Computed values

Pd12Cu6Te (R-3, no. 148) by DFT (r2SCAN) -> free path beyond which half of the heat is carried at 300 K by the Boltzmann equation in r2SCAN 9.4 nm, share of the heat-carrying phonons' scattering that is by four-phonon collisions at 300 K by the Boltzmann equation in r2SCAN 9.9 %